CdGeIn₃N₅ (space group No. 4) was studied in an estimate of the branch point (r2SCAN), where its charge neutrality level above the VBM equals 1.42 eV.